Calculated properties

Task: estimate the r2SCAN meta-GGA result for the molybdenum lead sulfide MoPbS4 in Cmmm.
Answer: cell volume 280.1 Å³ and number of formula units Z 2

Task: estimate the PBE+D3(BJ) result for the vanadium platinum selenide VPtSe4 in P-3m1.
Answer: volume of the unit cell 120.2 Å³, number of formula units Z 1 and volume per atom 20.03 Å³

Task: estimate the DFT (PBEsol) result for L12 Pt3In in Pm-3m.
Answer: cell volume (Z = 1) 63.42 Å³ and volume per atom 15.86 Å³

Task: estimate the DFT (PBEsol) result for CsCuClBr in Cmcm.
Answer: unit cell volume 464.5 Å³, number of atoms in the cell 16 and volume per atom 29.03 Å³

Q: What does PET-OMat-S (machine-learned potential) give for Sn3PbS3Se in Pmmm?
A: The volume of the conventional unit cell (8 atoms) is 209.5 Å³.

Q: What does r2SCAN meta-GGA give for Ag7CuCr8Zr8S32 in Fmm2?
A: The unit cell volume (224 atoms) is 4561 Å³.

Q: What does r2SCAN meta-GGA give for Heusler ScCo2Sn?
A: The cell volume is 240.5 Å³ and the number of formula units Z is 4.

Task: estimate the DFT (PBEsol) result for the gallium aluminum phosphide Ga5AlP6 in Cm.
Answer: unit cell volume (24 atoms) 483.5 Å³

Q: What does HSE06 hybrid DFT give for the lithium copper oxide LiCuO2 in R-3m?
A: The unit-cell volume (hexagonal axes, Z = 3) is 102.0 Å³.

Q: What does r²SCAN+rVV10 give for NH4AuBr3 in Pmc2_1?
A: The unit cell volume (Z = 2) is 317.0 Å³ and the volume per atom is 17.61 Å³.

Q: What does r2SCAN meta-GGA give for the barium thorium oxide BaThO3 in I4/mmm?
A: The unit cell volume is 740.0 Å³ and the number of atoms in the cell is 40.

Task: estimate the vdW-DF2 result for α-CuN3.
Answer: unit cell volume (Z = 8) 511.0 Å³

Task: estimate the DFT (PBEsol) result for LaGaOSe2 in Aem2.
Answer: unit cell volume 419.1 Å³ and number of formula units Z 4

Q: What does r2SCAN meta-GGA give for the lanthanum europium oxide LaEuO3 in Pnma?
A: The volume of the conventional unit cell (Z = 4) is 319.4 Å³.

Q: What does r²SCAN0+SOC give for K2WO2F4 in C2/m?
A: The cell volume (18 atoms) is 269.0 Å³.

Task: estimate the DFT (PBEsol) result for CaZnSeTe in R3m.
Answer: unit cell volume (hexagonal axes, 12 atoms) 293.4 Å³ and volume per atom 24.45 Å³